DFT results

r2SCAN meta-GGA run on orthorhombic Cd3Tm [Cmcm, orthorhombic], (010)-oriented surface, Cd termination above Tm finished: tensile surface stress averaged over directions = 0.6 N/m
r2SCAN meta-GGA run on monoclinic Sn2CdLi4S7 [Cc, monoclinic] finished: field gradient Vzz (Cd) = 1.75 ×10²¹ V/m², field gradient's asymmetry (Cd) = 0.18